Calculated properties

La4Mg3Pd (P4/mmm) by r2SCAN => Bader volume averaged over La sites 29.8 Å³, Bader volume averaged over Mg sites 28.8 Å³, Bader volume averaged over Pd sites 31.2 Å³
trigonal NaGeO₆I (P312), (0001) in-plane biaxial strain of -3% by r2SCAN => lowest zone-center optical phonon frequency (negative if imaginary) 166.4 cm^-1
Hf3ZrAs4 (P3m1) by r2SCAN => σ_abs/V for a small spherical nanoparticle in water at λ = 400–700 nm 18 μm²/μm³, σ_abs/V for a small spherical nanoparticle in water at λ = 700–1350 nm 5.4 μm²/μm³
orthorhombic La₃As₂S (Immm) by r²SCAN+rVV10 => plasma frequency ωp 3.63 eV, vF,rms 6.86 ×10⁵ m/s, ρ0 × λ 26.1 ×10⁻¹⁶ Ω m², lowest Drude plasma frequency 3.35 eV, largest principal plasma frequency 3.77 eV, product of bulk resistivity and mean free path (ρ0λ) along the optimal axis 24.4 ×10⁻¹⁶ Ω m²
orthorhombic CaTaNb₂O₈ (calcium tantalum niobium oxide) (Cmmm) by r2SCAN => Weiss temperature 307 K
ScHf2Zn (I4/mmm) by r2SCAN => net magnetization 0.0 μB per atom
Fm3̄m SrS(100) on top of P6̄2m SrAs(101̄0) by r²SCAN+rVV10 => ideal work of separation 0.708 J/m², minimum interfacial distance 3.06 Å, interface dipole barrier -0.239 eV
tetragonal AgZn₂GaO₄ (silver zinc gallium oxide) (I4̄2m), point defect Mg_Ga by r²SCAN with HSE06 band edges (remark: further charges may be stable) => trap level Et − Ev (-/0) 0.92 eV, trap depth Ec − Et (-/0) 0.73 eV